DFT results

- La3CaN4 (Pm-3m): DFT-HSE06 calculated gap of one spin 1.29 eV